| crystal | space group | method | remark | total magnetic moment [μB per formula unit] |
|---|---|---|---|---|
| orthorhombic CaYNiF$_{7}$ | Pnma | r2SCAN+U | the magnetic order is undecided | 0.00 |
| MgCo4Zn3 | P4/mmm | r2SCAN+rVV10 | another spin order may be lower | 6.27 |
| orthorhombic ScTaO$_{4}$ | Pbcn | r2SCAN | - | 0.00 |
| monoclinic La$_{6}$IrRhO$_{14}$ | C2/m | LDA | another spin order may be lower | 1.14 |
| rhombohedral NiAuCu$_{2}$ | R3m | BLYP | - | 0.20 |
| tetragonal Be$_{2}$SnSiP$_{4}$ | I$\bar{4}$ | r2SCAN | - | 0.00 |
| anti-bixbyite Mg$_{3}$N$_{2}$ | - | r2SCAN+rVV10 | - | 0.00 |
| rhombohedral Pd$_{3}$PtAs$_{8}$ | R$\bar{3}$ | r2SCAN+rVV10 | - | 0.00 |